{"formula": "ZrMoS4", "sg": "Cm", "xc": "HSE06+D3(BJ)", "volume of the unit cell [Å³]": 221.2, "number of atoms in the cell": 12}
{"formula": "LaBiOSeS", "sg": "P4/nmm", "xc": "vdW-DF3-opt2", "volume of the unit cell [Å³]": 238.5, "number of atoms in the cell": 10}
{"formula": "Ba5Zn", "sg": "P4/mmm", "xc": "r2SCAN", "volume of the unit cell [Å³]": 331.1, "number of formula units Z": 1}
{"formula": "NaGa3Ge", "sg": "I4mm", "xc": "r2SCAN+rVV10", "volume of the unit cell (Z = 2) [Å³]": 199.8}
{"formula": "Ca2Mn2Ge2C", "sg": "C2/m", "xc": "HSE12s", "remark": "doubtful", "volume of the unit cell (Z = 2) [Å³]": 279.9}
{"formula": "Be12C3N4", "sg": "R3", "xc": "r2SCAN", "volume of the unit cell (hexagonal axes, 57 atoms) [Å³]": 388.2}
{"formula": "TiRuP", "sg": "P-62m", "xc": "PET-OMat-S (machine-learned potential)", "volume of the unit cell (Z = 3) [Å³]": 124.2}
{"formula": "Bi3Sb2Te2", "sg": "C2/m", "xc": "r2SCAN+rVV10", "volume of the unit cell [Å³]": 486.9, "number of formula units Z": 2, "volume per atom [Å³]": 34.78}
{"formula": "CuInNF", "sg": "R3m", "xc": "PBE+D3(BJ)", "volume of the unit cell (hexagonal axes) [Å³]": 155.8, "number of atoms in the cell": 12}
{"formula": "barium zirconate", "sg": "R-3", "xc": "rigid-ion Morse (force field)", "volume of the unit cell (hexagonal axes) [Å³]": 505.9, "number of formula units Z": 6}
{"formula": "ScZrN2", "sg": "P63/mmc", "xc": "r2SCAN+rVV10", "volume of the unit cell (8 atoms) [Å³]": 93.12}
{"formula": "NaGa2F7", "sg": "I4/mmm", "xc": "r2SCAN", "volume of the unit cell [Å³]": 214.8, "number of atoms in the cell": 20}
{"formula": "Ga2AlP3", "sg": "I-4m2", "xc": "PET-OMAD-S (machine-learned potential)", "volume of the unit cell (12 atoms) [Å³]": 242.8, "volume per atom [Å³]": 20.23}
{"formula": "hexagonal perovskite Ba5Nb4O15", "xc": "r2SCAN+rVV10", "volume of the unit cell (Z = 1) [Å³]": 341.3, "volume per atom [Å³]": 14.22}
{"formula": "Cu23O12", "sg": "P-3m1", "xc": "r2SCAN", "volume of the unit cell [Å³]": 450.8, "number of atoms in the cell": 35, "volume per atom [Å³]": 12.88}
{"formula": "NiBe", "sg": "Pm-3m", "xc": "PBE", "volume of the unit cell [Å³]": 17.80, "number of atoms in the cell": 2}
{"formula": "Ra2LaMoO6", "sg": "Fm-3m", "xc": "SCAN+rVV10", "volume of the unit cell (Z = 4) [Å³]": 649.4}
{"formula": "Au2SiSb", "sg": "R3m", "xc": "PBEsol", "volume of the unit cell (hexagonal axes, Z = 3) [Å³]": 243.6}
{"formula": "La2Ni16Cu", "sg": "R3m", "xc": "r2SCAN", "volume of the unit cell (hexagonal axes) [Å³]": 729.6, "number of atoms in the cell": 57}
{"formula": "TlBi15O8F32", "sg": "P1", "xc": "r2SCAN+rVV10", "volume of the unit cell (Z = 1) [Å³]": 761.6, "volume per atom [Å³]": 13.60}
{"formula": "scheelite-type lutetium orthovanadate", "sg": "I41/a", "xc": "r2SCAN", "volume of the unit cell (Z = 4) [Å³]": 271.4}
{"formula": "NbMoN2", "sg": "P-6", "xc": "PET-OMat-S (machine-learned potential)", "volume of the unit cell [Å³]": 135.1, "number of formula units Z": 3, "volume per atom [Å³]": 11.26}
{"formula": "CaNi", "sg": "Cmcm", "xc": "r2SCAN", "volume of the unit cell [Å³]": 174.7, "number of formula units Z": 4}
{"formula": "C7H7Cl5Ru", "sg": "P-1", "xc": "r2SCAN+rVV10", "volume of the unit cell [Å³]": 538.4, "number of formula units Z": 2}